At the r2SCAN meta-GGA level, VMnFeIr [F4̄3m] shows a wavelength of the dip in reflectivity of 550 nm and a reflectivity at the bottom of the spectral dip of 59 %.
According to r2SCAN meta-GGA, Sc₄CoPd₂ [R3̄m] (remark: metallic, and in good metals electrons carry most of the heat) has a bulk modulus divided by modulus of rigidity of 2.30, a longitudinal acoustic velocity of 5.09 km/s, a transverse sound velocity of 2.67 km/s, a v_m of 2.98 km/s, a Debye temperature T_D of 332 K and a minimum phonon thermal conductivity of 0.81 W m⁻¹ K⁻¹.
According to r2SCAN+rVV10, C₈H₁₂ClN₃O [P1̄] has a bulk elastic modulus of 17 GPa.
According to r2SCAN meta-GGA, Y₂NiAg [P4/mmm] has an average net Bader charge per Y atom of 1.53 e, an average net Bader charge per Ni atom of -1.69 e and an average net Bader charge per Ag atom of -1.37 e.
At the PBEsol+SOC level, NaHoO₂ [R3̄m] shows a largest on-site spin moment of 3.719 μ_B and a maximum absolute site-resolved orbital moment m_orb of 3.137 μ_B.
According to r2SCAN+rVV10 shifted to the HSE06 gap, InIBr₂ [C2/m] has a zero-frequency electronic refractive index of 2.10, an electronic contribution to the dielectric constant of 4.41, a refractive index at 589 nm of 2.19, a birefringence Δn at long wavelengths of 0.084, an optical anisotropy Δn (589 nm) of 0.106 and a ν_d of 15.
According to r2SCAN with HSE06 band edges, Ti₃Cu₄ in contact with H-terminated diamond(111) (remark: this method failed its lab check) has an electron injection barrier of 4.45 eV and a hole injection barrier of 0.85 eV.
According to HSE06+SOC, the Al₀.₉₃₇₅Ga₀.₀₆₂₅As₀.₁₂₅P₀.₈₇₅/GaAs interface, pseudomorphic on GaAs(001) has a ΔE_c (GaAs relative to Al₀.₉₃₇₅Ga₀.₀₆₂₅As₀.₁₂₅P₀.₈₇₅) of 0.257 eV, a ΔE_v (Al₀.₉₃₇₅Ga₀.₀₆₂₅As₀.₁₂₅P₀.₈₇₅ relative to GaAs) of -0.815 eV, a calculated band gap E_g of Al₀.₉₃₇₅Ga₀.₀₆₂₅As₀.₁₂₅P₀.₈₇₅ of 1.86 eV and a calculated band gap E_g of GaAs of 1.30 eV.
At the r2SCAN+rVV10 level, MnNbS₄ [C2/m] (remark: metallic, and in good metals electrons carry most of the heat) shows a bulk modulus divided by modulus of rigidity of 1.48, a longitudinal acoustic velocity of 4.23 km/s, a transverse sound velocity of 2.52 km/s, a v_m of 2.79 km/s, a Debye temperature T_D of 309 K and a minimum phonon thermal conductivity of 0.71 W m⁻¹ K⁻¹.
According to r2SCAN+rVV10, glassy 85.1HfO₂-10.3Al₂O₃-4.6La₂O₃ (mol%) (remark: a learned potential made the glass) has a high-frequency relative permittivity (ε_∞) of 4.17 and a static dielectric constant κ of 20.5.
According to r2SCAN shifted to the HSE06 gap, In₁₂Ga₄Ir₂O₁₅ [Pnn2] has a calculated E_onset − E_g of 0.13 eV, an energy at which direct absorption first reaches 10 per micrometre of 2.94 eV, an absorption coefficient at 589 nm from direct transitions of 0.00 per μm and a η_max of an ideal 0.5 μm thick solar cell (direct transitions only) of 11.8 %.
At the r2SCAN meta-GGA level, the (101) surface of ordered Ag₂Te₀.₅Se₀.₅ [P2₁] shows a specific surface energy of 0.26 J/m².
According to r2SCAN meta-GGA, ScCo3Ru3P4 [P-6m2] has a DOS at the Fermi level of 0.47 per eV per atom.
According to r2SCAN meta-GGA, Sn on In's site next to Zn on Ga's site in InGaZnO4 [P2/m] (an ordered alloy) has a relative energy of the most stable configuration found at 4.9 Å separation (q = 0, closest pair set to zero) of 0.05 eV and a relative energy of the most stable configuration found at 4.91 Å separation (q = 0, closest pair set to zero) of 0.04 eV.
At the r2SCAN meta-GGA level, FeNi₃ [Cmmm] shows a reflectance at 450 nm of 61 %, a reflectance at 550 nm of 63 %, a reflectance at 633 nm of 67 % and a reflectance at 650 nm of 67 %.
At the r2SCAN meta-GGA level, In₅NAs₃Sb [R3m] shows an enthalpy of formation of -0.12 eV/atom.
According to r2SCAN+rVV10 with HSE06 band edges, AlPO₄(0001) [P3₁21] deposited on SnS₂(0001) [P3̄m1] has a ΔE_v (AlPO₄ relative to SnS₂) of -0.93 eV and a ΔE_c (AlPO₄ relative to SnS₂) of 4.62 eV.
According to HSE06 hybrid DFT, O vacancy in Y2Hf2O5Se2 [I4/mmm] (site 8g at 0 0.5 0.1) (remark: further charges may be stable) has a (2+/+) defect level above the top of the valence band of 0.90 eV, a (2+/+) defect level below the bottom of the conduction band of 2.20 eV, a (+/0) defect level above the top of the valence band of 1.40 eV and a (+/0) defect level below the bottom of the conduction band of 1.70 eV.
According to r2SCAN+rVV10 shifted to the HSE06 gap, C₁₅H₁₃FO₃S [P1̄] has a zero-frequency electronic refractive index of 1.77, an electronic contribution to the dielectric constant of 3.12, a refractive index at 589 nm of 1.81, a birefringence Δn at long wavelengths of 0.303, an optical anisotropy Δn (589 nm) of 0.345 and a ν_d of 25.
At the r2SCAN meta-GGA level, FeCu2Pt2Pd4 [Imm2] shows a magnetization M of 0.52 μ_B/atom.
At the G0W0 with spin-orbit coupling level, Sn₁₂PoS₂₃ [R3] shows a calculated bandgap energy of 1.72 eV.
At the r2SCAN meta-GGA level, L12 YPt₃ [Pm3̄m] shows a principal EFG component V_zz at the Y site of 0.00 ×10²¹ V/m².
According to r2SCAN meta-GGA, MoCo₂Rh [Cmcm] has an elastic modulus c11 of 377 GPa, an elastic modulus c12 of 196 GPa, an elastic modulus c13 of 162 GPa, an elastic modulus c22 of 428 GPa, an elastic modulus c23 of 117 GPa and an elastic modulus c33 of 450 GPa.
At the r2SCAN meta-GGA level, NaAgTcCl6 [P-31c] shows an E_above_hull of 14 meV/atom, a cohesive energy of 3.18 eV/atom and a ρ of 3.41 g/cc.